First-principles data

We ran r2SCAN meta-GGA on tetragonal Li2CdTiO4 [I-4] and found that its volume of the conventional unit cell (16 atoms) is 195.0 Å³ and its volume per atom is 12.19 Å³.

When hexagonal Ta2V3Si [P63/mmc] is calculated with revTPSS, the volume of the conventional unit cell (Z = 2) is 172.2 Å³ and the volume per atom is 14.35 Å³.

We ran DFT (PBEsol) on orthorhombic ScNbBi [Fmmm] and found that its volume of the conventional unit cell (24 atoms) is 518.8 Å³.

We ran r2SCAN meta-GGA on orthorhombic Ga3BNAs3 [Amm2] and found that its volume of the conventional unit cell (16 atoms) is 276.5 Å³.

We ran DFT-LDA on Ge2S3Se [P3m1] and found that its volume of the conventional unit cell is 116.3 Å³, its number of atoms in the cell is 6 and its volume per atom is 19.39 Å³.

When Zr2TiGeO8 [Imm2] is calculated with SevenNet-0 (machine-learned potential), the volume of the conventional unit cell (24 atoms) is 282.8 Å³ and the volume per atom is 11.78 Å³.

When FrAgSnCl4F2 [C2] is calculated with r2SCAN+SOC, the volume of the conventional unit cell (18 atoms) is 526.9 Å³.

When 2-MnP4 [P-1] is calculated with r2SCAN meta-GGA, the volume of the conventional unit cell is 145.0 Å³, the number of atoms in the cell is 10 and the volume per atom is 14.50 Å³.

When Ti4Ni3PtGe4 [P-43m] is calculated with HSE06 hybrid DFT, the volume of the conventional unit cell is 184.7 Å³ and the number of formula units Z is 1.

When monoclinic Cs4Hg2ZnBi2 [C2/m] is calculated with r2SCAN+rVV10, the volume of the conventional unit cell is 796.7 Å³ and the number of formula units Z is 2.

We ran r2SCAN+rVV10 on monoclinic Ra2SiPo2S2 [P21/m] and found that its volume of the conventional unit cell is 482.6 Å³ and its number of atoms in the cell is 14.

We ran SOGGA on tetragonal Sr2Pd4As3Bi [P-4m2] and found that its volume of the conventional unit cell (10 atoms) is 204.6 Å³.

When rhombohedral CePbGa2O6 [R32] is calculated with SevenNet-0 (machine-learned potential), the volume of the conventional unit cell (hexagonal axes, Z = 3) is 363.5 Å³ and the volume per atom is 12.12 Å³.

We ran DFT (PBEsol) on hexagonal W2AlC [P63/mmc] and found that its volume of the conventional unit cell is 104.5 Å³, its number of atoms in the cell is 8 and its volume per atom is 13.06 Å³.

When Sr2Au2PSb [Amm2] is calculated with DFT (PBEsol), the volume of the conventional unit cell is 300.3 Å³ and the number of formula units Z is 2.

When hexagonal UNiGa [P-62m] is calculated with r2SCAN meta-GGA (remark: doubtful), the volume of the conventional unit cell (9 atoms) is 155.4 Å³.

When α-Sr3(PO4)2 [R-3m] is calculated with revTPSS, the volume of the conventional unit cell (hexagonal axes) is 500.4 Å³ and the number of formula units Z is 3.

When MnScCr2Se6 [R3] is calculated with r2SCAN meta-GGA, the volume of the conventional unit cell (hexagonal axes, Z = 3) is 640.5 Å³.

When rhombohedral RbCrF6 [R-3] is calculated with optPBE-vdW, the volume of the conventional unit cell (hexagonal axes, 24 atoms) is 366.1 Å³.

When Ca2NH [Fd-3m] is calculated with DFT (PBEsol), the volume of the conventional unit cell is 993.5 Å³, the number of atoms in the cell is 64 and the volume per atom is 15.52 Å³.

We ran r2SCAN+U on delafossite CuFeO2 and found that its volume of the conventional unit cell (hexagonal axes) is 137.0 Å³ and its number of atoms in the cell is 12.

We ran BEEF-vdW on rhombohedral CoPdMn2 [R-3m] and found that its volume of the conventional unit cell (hexagonal axes) is 169.6 Å³ and its number of formula units Z is 3.

When tetragonal MgPt2Al [I4/mmm] is calculated with TPSS, the volume of the conventional unit cell (Z = 2) is 119.4 Å³.

When cubic Mo3Sb7 [Im-3m] is calculated with r2SCAN0, the volume of the conventional unit cell is 864.4 Å³, the number of atoms in the cell is 40 and the volume per atom is 21.61 Å³.

We ran DFT (PBEsol) on Zr2PdAu [Fm-3m] and found that its volume of the conventional unit cell is 300.2 Å³ and its number of formula units Z is 4.

We ran MACE-MPA-0 (machine-learned potential) on tetragonal In2YAlN4 [I-4] and found that its volume of the conventional unit cell (16 atoms) is 241.4 Å³ and its volume per atom is 15.09 Å³.

We ran r2SCAN meta-GGA on tetragonal Y3Pd12Sb [P4/mmm] and found that its volume of the conventional unit cell is 270.7 Å³ and its number of atoms in the cell is 16.

When monoclinic HfPtS2Se2 [Pm] is calculated with r2SCAN+D3(BJ), the volume of the conventional unit cell is 130.8 Å³, the number of formula units Z is 1 and the volume per atom is 21.80 Å³.

When B2NP [Pmn21] is calculated with r2SCAN meta-GGA, the volume of the conventional unit cell (8 atoms) is 69.20 Å³ and the volume per atom is 8.650 Å³.

When rhombohedral LaAlO3 [R-3c] is calculated with DFT (PBEsol), the volume of the conventional unit cell (hexagonal axes) is 328.8 Å³ and the number of formula units Z is 6.

We ran DFT (PBEsol) on Zr6N5O [C2/m] and found that its volume of the conventional unit cell (24 atoms) is 283.5 Å³ and its volume per atom is 11.81 Å³.

We ran r2SCAN meta-GGA on AgPd3Se6 [R3] and found that its volume of the conventional unit cell (hexagonal axes, Z = 3) is 630.9 Å³.